DFT results

rev-vdW-DF2 gives Th2SeI2 (space group R-3m) a unit cell volume (hexagonal axes) of 501.9 Å³ and a number of atoms in the cell of 15.

PBEsol predicts that Cd2MnZnTe4 (space group Cm) has a unit cell volume of 504.6 Å³ and a number of atoms in the cell of 16.

CHGNet 0.3.0 (machine-learned potential) predicts that hexagonal Rb3Sb (space group P63/mmc) has a volume of the unit cell (Z = 2) of 401.3 Å³.

r2SCAN gives MgHf4N5 (space group I4/m) a volume of the unit cell (20 atoms) of 224.8 Å³ and a volume per atom of 11.24 Å³.

r2SCAN gives SrIr2As2 (space group I4/mmm) a volume of the unit cell (10 atoms) of 201.9 Å³ and a volume per atom of 20.19 Å³.

r2SCAN gives MgAu5Te (space group P4/mmm) a cell volume V of 140.0 Å³, a number of atoms in the cell of 7 and a volume per atom of 20.00 Å³.

PBEsol predicts that Ag3Zn3SnGe (space group Pm) has a volume of the unit cell of 137.4 Å³, a number of formula units Z of 1 and a volume per atom of 17.17 Å³.

PBEsol predicts that UAsSe (space group P4/nmm) has a cell volume V of 125.4 Å³ and a number of atoms in the cell of 6.

r2SCAN gives Ca4YScTe6 (space group C2/m) a conventional cell volume (24 atoms) of 728.4 Å³ and a volume per atom of 30.35 Å³.

WC predicts that indium nitride (space group P-6m2) has a conventional cell volume (Z = 1) of 26.78 Å³ and a volume per atom of 13.39 Å³.

r2SCAN+rVV10 gives AgCd2GaSe4 (space group Cm) a unit cell volume (Z = 2) of 423.0 Å³.

PBE gives DyMg8 (space group I4/mmm) a volume of the unit cell (18 atoms) of 430.7 Å³.

r2SCAN+rVV10 gives KBaHgS2F (space group Pmmn) a volume of the conventional unit cell (Z = 2) of 292.8 Å³ and a volume per atom of 24.40 Å³.

r2SCAN gives Sc6Ir7Ga16 (space group Fm-3m) a unit cell volume of 1884 Å³ and a number of atoms in the cell of 116.

SevenNet-l3i5 (machine-learned potential) gives MoCoB2 (space group Pnma) a volume of the unit cell of 148.1 Å³, a number of formula units Z of 4 and a volume per atom of 9.254 Å³.

r2SCAN gives RbCaAsO4 (space group Cmcm) a volume of the conventional unit cell of 441.0 Å³ and a number of formula units Z of 4.

r2SCAN+U gives KPdVF7 (space group C2/c) a cell volume V of 673.2 Å³ and a number of atoms in the cell of 40.

PBE gives Ni6SbTe2 (space group I4mm) a cell volume V of 279.2 Å³ and a number of atoms in the cell of 18.

LDA gives Pb2OS (space group P-4m2) a unit-cell volume of 83.95 Å³ and a number of atoms in the cell of 4.

MACE-MPA-0 (machine-learned potential) predicts that W3Au (space group Fm-3m) has a unit cell volume of 266.9 Å³ and a number of formula units Z of 4.

PBEsol predicts that TaNbC2 (space group P-6m2) has a unit cell volume of 51.57 Å³ and a number of formula units Z of 1.

r2SCAN predicts that Rh5Ge3 (space group Pbam) has a unit cell volume of 226.9 Å³ and a number of atoms in the cell of 16.

r2SCAN+rVV10 predicts that Cs4Mg3GeI12 (space group R-3m) has a unit cell volume (hexagonal axes) of 2419 Å³, a number of formula units Z of 3 and a volume per atom of 40.31 Å³.

SevenNet-l3i5+D3(BJ) (machine-learned potential) gives LaOBiTe2 (space group P4/nmm) a unit cell volume of 282.6 Å³ and a number of formula units Z of 2.

r2SCAN predicts that Zn(OH)Cl (space group Pbca) has a cell volume of 435.5 Å³, a number of atoms in the cell of 32 and a volume per atom of 13.61 Å³.

CHGNet 0.3.0 (machine-learned potential) gives iron(II) sulfide (space group P63/mmc) a volume of the conventional unit cell (4 atoms) of 48.32 Å³.

SevenNet-0 (machine-learned potential) predicts that Co6BSi2 (space group P-62m) (remark: doubtful: it relaxed to a cell whose proportions differ from the given one's by over 8%) has a unit cell volume (9 atoms) of 92.12 Å³.

r2SCAN gives KDyP4O12 (space group C2/c) a volume of the conventional unit cell (72 atoms) of 936.0 Å³.

PET-OMat-S (machine-learned potential) gives CuSn3 (space group P63/mmc) a conventional cell volume (Z = 2) of 200.5 Å³.

r2SCAN gives Ba2Ga2Al2Se5S3 (space group P1) a unit cell volume of 393.0 Å³ and a number of atoms in the cell of 14.

r2SCAN+rVV10 predicts that Ba3SbF4 (space group P4/mmm) has a unit cell volume of 375.8 Å³ and a number of atoms in the cell of 16.

r2SCAN+U gives NaBaCeCl6 (space group P-31c) a unit cell volume (18 atoms) of 588.1 Å³.